First-principles data

Q: What does r2SCAN give for Ba2DyCu4O8 (Cmmm)?
A: The C11 is 289 GPa, the C12 is 78.2 GPa, the C13 is 112 GPa, the C22 is 154 GPa, the C23 is 56.5 GPa and the C33 is 199 GPa.